We ran r²SCAN+U on orthorhombic Mn2V2O7 (Fdd2) and found that its energy of formation is -2.31 eV per atom.
When orthorhombic MnFeB3(001) (Cmcm) (7.4 Å thick film) is calculated with HSE06 (remark: doubtful: it includes the strain energy of another functional's geometry), the surface energy is 2.52 J/m².
We ran r²SCAN+rVV10 on RuCuAl2 (Cmmm) and found that its density of states within about 0.2 eV of the Fermi level is 0.354 states/eV per atom.
We ran r²SCAN on orthorhombic LaAg3 (Cmcm) and found that its mean Bader basin volume (La) is 23.2 Å³ and its mean Bader basin volume (Ag) is 22.4 Å³.
When a strontium vacancy (V_Sr) in orthorhombic SrCuScSe2S (Cmcm) is calculated with DD-RSH-CAM (remark: further charges may be stable), the transition level above valence band (-1/-2) is 0.40 eV and the transition level below conduction band (-1/-2) is 1.62 eV.
When orthorhombic NbPd2Pt (Pmmn) is calculated with r²SCAN, the states at the Fermi level is 0.54 per eV per atom.
We ran r²SCAN on tetragonal AlAsO4 (I-4) and found that its electron Frohlich coupling is 1.92, its electron polaron binding is 155 meV, its electron polaron mass is 0.81 m_e and its mean longitudinal polar phonon is 79 meV.
We ran r²SCAN on tetragonal Ba2Pt3CuGe4 (P-4m2) and found that its absorption of a small sphere in water (400 to 700 nm) is 27 μm²/μm³ and its absorption of a small sphere in water (700 to 1350 nm) is 6.2 μm²/μm³.
When monoclinic KNaBe2F6 (C2/c) is calculated with r²SCAN, the hole mass (at 12° from a) is 12 m_e, the hole mass (at 12° from the normal to the ab plane) is 29 m_e and the hole mass (along b) is 35 m_e.
When Sr3MgOs2O9 (P-3m1) is calculated with r²SCAN, the energy above hull is 0.0 meV/atom, the cohesive energy is 5.62 eV/atom, the density is 7.30 g/cm³ and the formation energy with spin-orbit coupling is -2.357 eV/atom.
When tetragonal Sc5Mg4Ti (P4/mmm) is calculated with r²SCAN, the energy of formation is 0.01 eV per atom.
We ran HSE06 on a lithium substitutional on mercury (Li_Hg) in tetragonal Ag2HgGeS4 (I-42m) and found that its transition level above valence band (0/-1) is 0.05 eV and its transition level below conduction band (0/-1) is 1.18 eV.
When p-type carriers in monoclinic MgZn3S4 (Pm) is calculated with r²SCAN + SOC, the highest power factor over relaxation time (with a coefficient of at least 100 microvolt per K, 300 K) is 12 ×10¹⁰ W/(m K² s).
We ran r²SCAN+rVV10 on amorphous Sb47Ge15Te38 (remark: a learned potential made the glass; this method failed its lab check; its conductivities tend to be low) and found that its Allen-Feldman thermal conductivity (600 K) is 0.163 W/(m K).
When Sn on Ga's site in wurtzite GaAs (P63mc) (in the growth that favours it most) is calculated with r²SCAN with HSE06 band edges, the formation energy with Fermi level in mid gap is 0.44 eV.
We ran r²SCAN+U on orthorhombic Y3MoO7 (C2221) (remark: has imaginary modes; without LO-TO splitting) and found that its top optical phonon is 814 cm⁻¹.
We ran r²SCAN with HSE06 band edges on niobium on aluminum nitride (0001) (remark: this method failed its lab check) and found that its electron barrier is 2.85 eV and its hole barrier is 2.76 eV.
When ZrTiNb4 (P2/m) is calculated with r²SCAN, the electrons per atom (filled shells, Zr 4d) is 3.1, the band centre from the Fermi level (filled shells, Zr 4d) is -1.62 eV, the electrons per atom (filled shells, Ti 3d) is 2.7, the band centre from the Fermi level (filled shells, Ti 3d) is -1.18 eV, the electrons per atom (filled shells, Nb 4d) is 4.3 and the band centre from the Fermi level (filled shells, Nb 4d) is -1.63 eV.
We ran HSE06 on trigonal BaSn2Te3 (P-3m1) and found that its computed smallest direct gap is 1.143 eV.
When GaTaO4 (C2/m) is calculated with r²SCAN, the hole mass (at 2° from a) is 8.2 m_e, the hole mass (along b) is 12 m_e and the hole mass (at 2° from the normal to the ab plane) is 18 m_e.
We ran r²SCAN on orthorhombic SrSnO3 (Cmcm) and found that its bulk over shear modulus is 1.79, its longitudinal sound speed is 6.25 km/s, its transverse sound speed is 3.53 km/s, its mean sound speed is 3.93 km/s, its Debye temperature is 494 K and its minimum lattice thermal conductivity is 1.3 W/(m K).
When amorphous Si80Al20 oxynitride with 80% N is calculated with r²SCAN+rVV10 (remark: a learned potential made the glass; this method failed its lab check; its conductivities tend to be low), the Allen-Feldman thermal conductivity (100 K) is 0.493 W/(m K), the Allen-Feldman thermal conductivity (150 K) is 0.801 W/(m K), the Allen-Feldman thermal conductivity (200 K) is 1.04 W/(m K), the Allen-Feldman thermal conductivity (250 K) is 1.22 W/(m K), the Allen-Feldman thermal conductivity (400 K) is 1.54 W/(m K) and the Allen-Feldman thermal conductivity (500 K) is 1.64 W/(m K).
We ran r²SCAN on YNi2Al (R-3m) and found that its resistivity times mean free path along worst axis is 16.5 ×10⁻¹⁶ Ω m².
We ran r²SCAN+U on NaCaNpBr6 (P-31c) and found that its energy above hull is 27 meV/atom and its density is 4.20 g/cm³.
When orthorhombic KVOF3 (Pnma) is calculated with r²SCAN+U, the field gradient Vzz (V) is -4.92 ×10²¹ V/m², the field gradient's asymmetry (V) is 0.24, the quadrupole coupling size (V) is 6.18 MHz, the highest NQR line (V) is 1.32 MHz, the field gradient Vzz (O) is -2.24 ×10²¹ V/m² and the field gradient's asymmetry (O) is 0.67.
When a nickel substitutional on ruthenium (Ni_Ru) (8-fold site) in tetragonal Y3NbRu4 (P4/mmm) (site fraction 1/16) is calculated with r²SCAN+rVV10, the substitution energy is -0.20 eV.
When monoclinic KNaMnCl4 (P21/m) is calculated with HSE06, the sizes of the largest moments within atomic spheres (Mn) is 4.30 μB.
We ran HSE06 on tetragonal V2NiAu (P4/mmm) and found that its density of states within about 0.4 eV of the Fermi level is 0.644 states/eV per atom.
When NbVO4 (C2221) is calculated with HSE06, the computed least direct gap is 1.11 eV.
We ran r²SCAN+rVV10 on antimony telluride (0001) [R-3m] covered by MgAg(110) [Pm-3m] (remark: this method failed a lab check: work of separation) and found that its work of separation is 0.74 J/m².
We ran r²SCAN+rVV10 on aluminum arsenide (110) [F-43m] covered by LaCuO2(01-12) [R-3m] and found that its work of separation is 0.88 J/m², its shortest distance across is 1.78 Å and its interface dipole is -1.85 eV.
We ran r²SCAN on rhombohedral Cs2LiAl3F12 (R-3m) and found that its static permittivity is 7.3.